r2SCAN+rVV10 gives AgInI<sub>4</sub> [#82] a ΔE<sub>f</sub> of -0.50 eV/atom. r2SCAN meta-GGA predicts that SrPdIn<sub>2</sub> [#63] has a room-temperature resistivity of 21.0 μΩ·cm. r2SCAN meta-GGA predicts that Sr<sub>2</sub>MnPt<sub>3</sub>Ga<sub>4</sub> [#115] has a ρλ product along the least favorable axis of 40.6 ×10⁻¹⁶ Ω m². r2SCAN+rVV10 with HSE06 band edges gives the Be<sub>2</sub>C(111)/Cu<sub>2</sub>O(111) heterointerface a valence band offset (film relative to the substrate) of 0.923 eV and a conduction band offset (film relative to the substrate) of 0.880 eV. r2SCAN meta-GGA gives KCdZnF<sub>6</sub> [#149] an average Bader volume per K atom of 20.9 Å^3, an average Bader volume per Cd atom of 14.6 Å^3, an average Bader volume per Zn atom of 7.6 Å^3 and an average Bader volume per F atom of 16.7 Å^3. HSE06 hybrid DFT predicts that Hf<sub>3</sub>FeAl<sub>4</sub> [#123] has a volume per atom of 16.8 A^3/atom. r2SCAN meta-GGA gives LiHf4As3 [P-31m] a ΔE<sub>f</sub> of -0.81 eV/atom. HSE06+D3(BJ) gives triclinic C₁₂H₁₂Cl₄AgN₂ [P1̄] (remark: doubtful: it includes the strain energy of another functional's geometry) a ΔE<sub>f</sub> of -0.17 eV/atom.